Computed values

Crystal  Space group  Functional  Result
Er2Yb3Mg4  I4mm  PBE  conventional cell volume (Z = 2) 518.4 Å³
AgCd2GaO4  I-42m  r²SCAN  unit-cell volume 237.1 Å³; number of formula units Z 2; volume per atom 14.82 Å³